Computed values

* Ge₀.₁₂Te₀.₃₈Se₀.₅ glass: r²SCAN+rVV10 (remark: a learned potential made the glass; its conductivities tend to be high) Cahill-Watson-Pohl minimum thermal conductivity at room temperature 0.23 W/mK, Cahill-Pohl minimum thermal conductivity at high temperature 0.24 W/mK, longitudinal sound speed cL 2.09 km/s, transverse sound velocity vt 1.13 km/s
* PtCs₂IClBr₂ [Pm, no. 6]: r²SCAN mean atomic volume 42.6 Å³ per atom
* In7P2As4Sb [Cm], Pb substituting for In (site 7 of 7), 1 in 21: PBEsol theoretical E_LUMO − E_HOMO 0.000 eV
* Fd-3m PrMg2(111) on P63/mmc InSe(0001): r²SCAN+rVV10 minimum interfacial distance 2.52 Å, interfacial dipole energy -1.81 eV
* YTa3N6 [P21/m]: r²SCAN E_f -1.44 eV/atom
* ZnBa₂O₃ [C2/c, no. 15], Oᵢ defect, in the growth that favours it most: r²SCAN with HSE06 band edges (remark: further charges may be stable) formation energy with the Fermi level at midgap 1.23 eV
* Na2Ba2SrAl4F20 [P21/c]: r²SCAN bulk modulus B 67 GPa
* Ga₂ZnS₄ [P4̄2m, no. 111]: PBEsol bulk modulus B 55 GPa